Simulation summary

ZnAc<sub>2</sub>O<sub>4</sub> (zinc actinium oxide) (I4/mmm) by PBEsol → unit-cell volume 204.4 Å³, number of atoms in the cell 14
Nb-Cu compound NbCu<sub>2</sub> (P6/mmm) by vdW-DF → unit-cell volume 42.95 Å³, number of atoms in the cell 3
CsNaPbF<sub>6</sub> (cesium sodium lead fluoride) (F-43m) by r2SCAN → unit-cell volume (Z = 4) 690.8 Å³
Zn3O2 (P3m1) by r2SCAN → unit-cell volume (80 atoms) 1024 Å³
Pd-Sn-Pb compound Pd<sub>5</sub>SnPb (P4/mmm) by PET-OMAD-S (machine-learned potential) → unit-cell volume 122.4 Å³, number of atoms in the cell 7
Pd-Ni-In compound PdNi<sub>2</sub>In (P4/mmm) by r²SCAN+rVV10 → unit-cell volume (Z = 1) 54.67 Å³, volume per atom 13.67 Å³
Ag<sub>2</sub>AlBS<sub>4</sub> (I-4) by r²SCAN+rVV10 → unit-cell volume (Z = 2) 294.7 Å³, volume per atom 18.42 Å³
Cu2HgSnTe4 (Aem2) by BLYP → unit-cell volume 1065 Å³, number of atoms in the cell 32
Si<sub>7</sub>C (I-42m) by PET-OMat-S (machine-learned potential) → unit-cell volume 277.8 Å³, number of formula units Z 2
IrCuAl2 (P4mm) by BLYP → unit-cell volume (Z = 1) 59.48 Å³
Li<sub>2</sub>CPN (Fmm2) by PBEsol → unit-cell volume (20 atoms) 356.8 Å³
Ta-V-Mn compound TaVMn<sub>4</sub> (F-43m) by r2SCAN → unit-cell volume (24 atoms) 324.5 Å³
InGa<sub>2</sub>Al<sub>3</sub>As<sub>6</sub> (indium gallium aluminum arsenide) (P3m1) by PET-OMat-S (machine-learned potential) → unit-cell volume (12 atoms) 295.2 Å³, volume per atom 24.60 Å³
CaMn<sub>2</sub>As<sub>2</sub> (calcium manganese arsenide) (P-3m1) by HISS (remark: not the ground state) → unit-cell volume 115.6 Å³, number of atoms in the cell 5, volume per atom 23.11 Å³
Pb<sub>5</sub>SSe<sub>2</sub>Te<sub>2</sub> (R3m) by r2SCAN → unit-cell volume (hexagonal axes, 60 atoms) 1855 Å³, volume per atom 30.92 Å³
Mo-Rh-Zn compound Mo<sub>2</sub>Rh<sub>3</sub>Zn (P4/mmm) by r2SCAN → unit-cell volume (Z = 1) 84.72 Å³
Mo<sub>3</sub>S<sub>2</sub>Se<sub>2</sub>Te<sub>2</sub> (P3m1) by rev-vdW-DF2 → unit-cell volume (9 atoms) 195.3 Å³
delta′-NbN (P63/mmc) by PET-OMAD-S (machine-learned potential) → unit-cell volume 41.81 Å³, number of formula units Z 2, volume per atom 10.45 Å³
Lu-Ta-Ru compound LuTa<sub>2</sub>Ru<sub>3</sub> (P4/mmm) by OFR2 → unit-cell volume 97.94 Å³, number of formula units Z 1
MnFe3B4 (Pm) by r2SCAN → unit-cell volume (8 atoms) 66.00 Å³, volume per atom 8.250 Å³
Ta3NbRe2 (P4/mmm) by r²SCAN+rVV10 → unit-cell volume 99.64 Å³, number of formula units Z 1
HfZr<sub>5</sub>Si<sub>4</sub> (hafnium zirconium silicide) (P4/m) by r2SCAN → unit-cell volume 185.9 Å³, number of formula units Z 1, volume per atom 18.59 Å³
Gd2Al2Si3O12 (I41/acd) by r2SCAN → unit-cell volume 1661 Å³, number of formula units Z 8, volume per atom 10.93 Å³
SnGe<sub>4</sub>Te<sub>5</sub> (Cm) by PBEsol → unit-cell volume 539.3 Å³, number of formula units Z 2
Mg<sub>2</sub>STe (P-6m2) by PBE → unit-cell volume (4 atoms) 89.01 Å³
Pb<sub>2</sub>Ru<sub>2</sub>O<sub>5</sub> (lead ruthenium oxide) (P4/mmm) by PBE → unit-cell volume 126.1 Å³, number of atoms in the cell 9
CrVO4-type InPO<sub>4</sub> by SevenNet-l3i5 (machine-learned potential) (remark: doubtful: it relaxed to a cell whose proportions differ from the given one's by over 8%) → unit-cell volume 331.7 Å³, number of atoms in the cell 24
BaLuP<sub>2</sub>O<sub>8</sub> (P-3m1) by HSE12s+SOC → unit-cell volume 188.2 Å³, number of formula units Z 1
Hf<sub>4</sub>SSe<sub>6</sub>Te (Cm) by HSE06+D3 → unit-cell volume 625.0 Å³, number of atoms in the cell 24
MoPd2Ir (Cmcm) by PBEsol → unit-cell volume 231.5 Å³, number of formula units Z 4, volume per atom 14.47 Å³
rock-salt ZrN (Fm-3m) by LDA → unit-cell volume (Z = 4) 93.46 Å³
Mo-Co-Pt compound MoCoPt<sub>2</sub> (Cmcm) by EAM (force field) → unit-cell volume 228.7 Å³, number of formula units Z 4